crystal  space group  theory  formation energy per atom [eV/atom]
NaC6  P6/mmm  r2SCAN+rVV10  0.0
BaSr$_3$Ir  Cmcm, orthorhombic  r2SCAN+rVV10  -0.1
Sr5EuMg2Ag4  I4/mmm  SevenNet-l3i5 (machine-learned potential)  -0.2
FeGaRuO$_6$  P-31c, trigonal  r2SCAN+U  -1.4
CdSnAsSb  I2$_1$2$_1$2$_1$, orthorhombic  DFT (PBEsol)  0.0
Ho$_3$N$_2$Se  P-3m1, trigonal  DFT (r2SCAN)  -2.0
Mn$_2$MoF$_7$  C222$_1$, orthorhombic  r2SCAN+U  -2.9
TeOF2  P21  DFT (r2SCAN)  -1.8